DFT results

crystal	symmetry	system	method	average κ_L at 300 K (MLIP, BTE) [W/(m·K)]	lattice thermal conductivity (LTC) along the highest-LTC direction, MLFF-based BTE, 300 K [W/(m·K)]	κ_L along the lowest-κ direction at 300 K (MLIP, BTE) [W/(m·K)]	κ_L anisotropy (max/min) at 300 K from the phonon BTE with an ML potential	isotopically pure mean κ_L at 300 K (MLIP, BTE) [W/(m·K)]	mean frequency-normalised phonon linewidth at 300 K from MLIP-based Boltzmann transport [%]	experimental value
RbNa2AgO2	Pnnm	temperature: 300	Boltzmann equation in PET-MAD, on a structure that the potential relaxed and DFT didn't	1.82	2.00	1.49	1.34	1.82	4.6	-
CaPdPt₂O₆	Cmmm	temperature: 300	Boltzmann equation in PET-MAD, on a structure that the potential relaxed and DFT didn't	43.53	59.89	30.22	1.98	44.58	0.6	-
CdS₂	Pnnm	temperature: 300, grain: 50	Boltzmann equation in PET-MAD, on a structure that the potential relaxed and DFT didn't	3.03	3.60	2.62	1.37	3.05	3.8	-
CsLaS₆	P4/nbm	temperature: 300	Boltzmann equation in PET-MAD, on a structure that the potential relaxed and DFT didn't	0.57	0.63	0.44	1.44	0.57	6.2	-
K₂Sb	R3̄m	temperature: 300	Boltzmann equation in PET-MAD, on a structure that the potential relaxed and DFT didn't	0.63	0.65	0.59	1.10	0.63	5.5	-
TlCuHfSe₃	Cmcm	temperature: 300	Boltzmann equation in PET-MAD, on a structure that the potential relaxed and DFT didn't	0.87	1.27	0.25	5.13	0.88	5.3	-
Na₂ThP₂	P3̄m1	temperature: 300	Boltzmann equation in PET-MAD, on a structure that the potential relaxed and DFT didn't	4.71	5.90	2.33	2.53	4.71	1.3	-
Ca₃MgSi₂	P2₁/m	temperature: 300	Boltzmann equation in PET-MAD (on a structure that the potential relaxed and DFT didn't)	3.00	3.30	2.60	1.29	3.00	1.7	-
Ca₂Pt₃O₈	R3̄m	temperature: 300	Boltzmann equation in PET-MAD, on a structure that the potential relaxed and DFT didn't	21.79	25.95	13.46	1.93	22.00	0.8	-
hydrophilite (calcium chloride)	-	temperature: 300	Boltzmann equation in PET-MAD, on a structure that the potential relaxed and DFT didn't	1.82	1.94	1.62	1.20	1.84	4.9	thermal conductivity = 0.04 W/(cm K)